Compound  Symmetry  System  Theory  Remark  Acceptor level (0/-1) above E_v [eV]  Acceptor level (0/-1) below E_c [eV]
Cu₂MgSiTe₄  I4̄2m, No. 121  Li(Mg)  r²SCAN+rVV10 with HSE06 band edges  -  0.07  1.49
Mg2BrCl3  R-3m  Li on Mg's site, site 3a at 0 0 0  r²SCAN+rVV10 with HSE06 band edges  further charges may be stable  1.52  5.00